| formula | symmetry | method | result |
|---|---|---|---|
| Li2BeF4 | R-3 | MS2 | conventional cell volume (hexagonal axes, Z = 18) 1349 Å³; volume per atom 10.71 Å³ |
| Mo6Al7 | R-3m | PET-OMAD-S (machine-learned potential) | conventional cell volume (hexagonal axes) 568.4 Å³; number of atoms in the cell 39 |
| Hg3 S2 Se1 | Imm2, no. 44 | r2SCAN meta-GGA | conventional cell volume (Z = 2) 325.9 Å³ |
| ordered Hg0.5Mg0.5Se | R3m, no. 160 | r2SCAN meta-GGA | conventional cell volume (hexagonal axes, 12 atoms) 334.5 Å³ |
| Co1 F6 Hf1 | R-3m, no. 166 | r2SCAN+U | conventional cell volume (hexagonal axes, Z = 3) 392.9 Å³; volume per atom 16.37 Å³ |
| Au2 Cu3 In2 Ni1 | Amm2, no. 38 | r2SCAN meta-GGA | conventional cell volume (16 atoms) 244.3 Å³ |
| B1 Cu1 O2 | I-42d, no. 122 | MACE-MPA-0 (machine-learned potential) | conventional cell volume (16 atoms) 135.3 Å³; volume per atom 8.456 Å³ |
| RbCa2BO3Br2 | R32 | DFT (PBEsol) | conventional cell volume (hexagonal axes) 780.6 Å³; number of formula units Z 3 |